Crystal & Symmetry & Case & Method & Remark & Result \\
\hline
(NH$_{4}$)$_{2}$SO$_{4}$ & Pnma, no. 62 & - & r2SCAN+rVV10 & - & field gradient Vzz (S) -0.46 ×10²¹ V/m²; field gradient's asymmetry (S) 0.62; quadrupole coupling size (S) 0.775 MHz; highest NQR line (S) 0.411 MHz \\
MnPt7 & I4/mmm & +1.5% uniaxial strain along [001] & DFT (PBEsol) & - & density of states within about 0.4 eV of the Fermi level 1.138 states/eV per atom; largest spin moment on one atom 3.833 μB \\
CsBiSe$_{2}$ & R-3m, no. 166 & - & DD-r2SCANH with spin-orbit coupling & - & calculated band gap 1.37 eV \\
AlCu$_{3}$ & Pmmm, no. 47 & - & PET-OMAD-S (machine-learned potential) & - & bulk modulus 134 GPa \\
BaPu(PO4)2 & C2/m & - & r2SCAN+U & - & nearest neighbours (P–O) 1.51 Å; nearest neighbours (Pu–O) 2.20 Å; nearest neighbours (Ba–O) 2.77 Å \\
amorphous Ca0.6Zr0.4O1.02N0.25 on GaN & - & - & r2SCAN with hybrid band edges & a learned potential made the glass & hole barrier -0.441 eV \\
CaIn$_{2}$SnTe$_{4}$ & P2/m, no. 10 & 119Sn Mössbauer effect & r2SCAN+rVV10 & - & isomer shift against CaSnO3 or SnO2 (Sn) 3.37 mm/s; quadrupole splitting (Sn) 0.21 mm/s; field gradient Vzz (Sn) -2.32 ×10²¹ V/m²; field gradient's asymmetry (Sn) 0.86 \\
amorphous Al40Sn40In20 oxide & - & - & r2SCAN+rVV10 & a learned potential made the glass; this method failed its lab check; its conductivities tend to be low & Allen-Feldman thermal conductivity at 300 K 0.852 W/(m K); thermal diffusivity at 300 K 0.347 mm²/s \\
CsAl(CN2)2 & Fdd2 & - & HSE06 hybrid DFT & - & calculated band gap 4.99 eV \\
BaGa$_{2}$O$_{4}$ & Ama2, no. 40 & - & PBEsol+D3 & - & formation energy -2.36 eV per atom \\
film of amorphous Mg$_{0.6}$P$_{0.4}$O$_{1.6}$ on Si & - & - & r2SCAN meta-GGA & a learned potential made the glass; this method failed its lab check & insulator density 2.549 g/cm³; insulator's optical permittivity 2.292 \\
Y3AuAl3Si2 & P-62m & - & PET-OMat-S (machine-learned potential) & - & bulk modulus 91 GPa \\